1. Pr$_3$Ni$_4$Ge$_4$ (Immm): r2SCAN mean Bader atomic volume of praseodymium 20.3 Å^3, mean Bader atomic volume of nickel 16.0 Å^3, mean Bader atomic volume of germanium 20.5 Å^3